Simulation summary

compound & space group & method & remark & result \\
\hline
strontium hafnium zirconium oxide (Sr3HfZr2O9) & P4/mmm & DFT (r2SCAN) & - & unit-cell volume (15 atoms) 212.2 Å³; volume per atom 14.15 Å³ \\
Cs3Cd4As4 & Pmm2 & DFT (r2SCAN) & - & unit-cell volume 365.2 Å³; number of atoms in the cell 11 \\
In2AlP2As & Cm & MACE-MPA-0 (machine-learned potential) & - & unit cell volume 303.6 Å³; number of formula units Z 2 \\
double perovskite Ba2MgWO6 & Fm-3m & SevenNet-l3i5 (machine-learned potential) & - & volume of the conventional unit cell 558.0 Å³; number of formula units Z 4 \\
potassium lanthanum titanium oxide (KLaTi2O6) & Pmm2 & DFT (PBE) & - & unit cell volume (Z = 1) 123.4 Å³ \\
potassium tantalum oxide (K7TaO6) & R3 & DFT (r2SCAN) & - & volume of the conventional unit cell (hexagonal axes) 747.0 Å³; number of formula units Z 3 \\
wurtzite indium monoarsenide & P63mc & GFN1-xTB (tight binding) & - & conventional cell volume 112.5 Å³; number of atoms in the cell 4 \\
Na2WTe4O12 & C2/c & DFT (r2SCAN) & - & volume of the conventional unit cell (Z = 4) 1093 Å³ \\
Na3CuGeS4 & C2 & rev-vdW-DF2 & - & volume of the conventional unit cell (18 atoms) 404.5 Å³; volume per atom 22.47 Å³ \\
intermetallic HfZrCu2Ga2 & P-6m2 & MACE-MPA-0 (machine-learned potential) & - & volume of the unit cell 196.5 Å³; number of formula units Z 2 \\
(H3O)V4O10 & Pc & r2SCAN+U & - & volume of the unit cell (36 atoms) 456.5 Å³; volume per atom 12.68 Å³ \\
Na2MoCl4F2 & C2/m & DFT (r2SCAN) & - & unit cell volume 366.4 Å³; number of atoms in the cell 18 \\
intermetallic CuTlAl & Fmmm & PET-MAD-S 1.6 (machine-learned potential) & doubtful: it relaxed to a cell whose proportions differ from the given one's by over 8% & volume of the conventional unit cell (24 atoms) 492.4 Å³ \\
Si7C & P-43m & MS2 & - & cell volume V (Z = 1) 138.1 Å³ \\
Mg3Pd7As4 & C2/m & DFT (r2SCAN) & - & volume of the unit cell (28 atoms) 465.4 Å³; volume per atom 16.62 Å³ \\
tin silicide (SnSi2) & C2/m & GFN1-xTB (tight binding) & - & cell volume V (12 atoms) 298.3 Å³ \\
LiIn2AlCl6 & Fm-3m & hybrid DFT (HSE06) & - & volume of the conventional unit cell (Z = 4) 950.0 Å³ \\
strontium gallium oxide (Sr3Ga2O6) & I4/mmm & DFT (r2SCAN) & - & cell volume (22 atoms) 299.0 Å³ \\
zinc hafnium nitride (ZnHfN2) & Pna21 & r2SCAN+rVV10 & - & conventional cell volume 212.5 Å³; number of atoms in the cell 16; volume per atom 13.28 Å³ \\
rhodium gallium arsenide (Rh5Ga2As) & Pbam & DFT (PBEsol) & - & conventional cell volume (Z = 2) 219.6 Å³; volume per atom 13.72 Å³ \\
MgIn3Sb3Te & R3m & r2SCAN+rVV10 & - & unit cell volume (hexagonal axes) 829.7 Å³; number of formula units Z 3 \\
intermetallic LaZrCu2Ga2 & P-6m2 & r2SCAN+D3(BJ)+SOC & - & unit cell volume (Z = 1) 113.9 Å³ \\
niobium molybdenum oxide (NbMo2O8) & Cm & r2SCAN+rVV10 & - & unit cell volume 300.3 Å³; number of atoms in the cell 22; volume per atom 13.65 Å³ \\
Sb4Te3 & R-3m & r2SCAN+rVV10 & - & unit cell volume (hexagonal axes) 676.8 Å³; number of formula units Z 3 \\
Ca3Cu2Ni(PO4)4 & P21 & r2SCAN+U & - & cell volume V 637.0 Å³; number of atoms in the cell 52 \\
CdZnPb2Bi4 & I-4 & PET-OMAD-S (machine-learned potential) & - & cell volume V 593.5 Å³; number of atoms in the cell 16 \\
HfMoN & P4/nmm & DFT (r2SCAN) & - & volume of the conventional unit cell (6 atoms) 78.85 Å³ \\
Ba2CoB2O6 & C2/m & hybrid DFT (HSE06) & not the ground state & cell volume V (Z = 2) 279.0 Å³ \\
barium chromium sulfide (Ba2CrS4) & Pnma & DFT (r2SCAN) & - & unit cell volume 747.6 Å³; number of formula units Z 4; volume per atom 26.70 Å³ \\
gallium scandium aluminum nitride (GaSc2Al2N5) & C2/m & DFT (r2SCAN) & - & volume of the conventional unit cell (40 atoms) 392.7 Å³ \\
potassium lithium neptunium chloride (KLiNpCl6) & P-31c & r2SCAN+rVV10 & - & unit cell volume (18 atoms) 517.3 Å³; volume per atom 28.74 Å³ \\
CsK3P2O6F2 & Pmn21 & DFT (r2SCAN) & - & conventional cell volume (28 atoms) 495.1 Å³ \\